Q: What does r²SCAN give for wurtzite GaSb (P63mc)?
A: The electronic contribution to the dielectric constant from r2SCAN is 13.36.
Measurements on GaSb (F-43m) find an electronic permittivity of 14.44 (300 K, reflectance and oscillator fit).

Q: What does r²SCAN give for cubic ordered Ba0.25Sr0.75 (No. 225)?
A: The magnetization M is 0.0 Bohr magnetons per atom.

Q: What does GGA-PBEsol give for cubic Au3Mo (No. 225) (remark: not the ground state)?
A: The mass density is 17.16 g/cm^3, the lattice parameter a is 6.429 Å and the average distance d_avg from Au to the 8 nearest atoms is 2.784 Å.

Task: estimate the r²SCAN result for orthorhombic In4LaBa (No. 51).
Answer: magnetization M 0.1 Bohr magnetons per atom

Q: What does HSE06@PBE give for zinc-blende BeSe (F-43m) (-0.75% uniaxial strain along [111])?
A: The computed electronic band gap is 3.4 eV.
Experimentally, unstrained BeSe (adamantine, F-43m) has a band gap of 4.3 eV (300 K).

Q: What does r²SCAN give for NaTl-type TlK?
A: The volume is 33 Å3/atom.

Q: What does PBEsol, quasi-harmonic to first order give for tetragonal Ni3Y3C2 (No. 115)?
A: The orientationally averaged linear TEC α at T = 300 K (GGA-PBEsol) is 8.5 ppm/°C, the mean linear CTE (300–1000 K, PBEsol) is 9.5 ppm/°C, the Grüneisen γ (PBEsol, 300 K) is 1.35 and the PBEsol thermal pressure coefficient at 300 K is 2.99 MPa/K.

Task: estimate the r2SCAN+rVV10 result for monoclinic Co2O5P (No. 15).
Answer: mass density 4.48 g/cm^3, formation energy with respect to competing phases 13 meV atom⁻¹ and cohesive energy E_c 5.28 eV atom⁻¹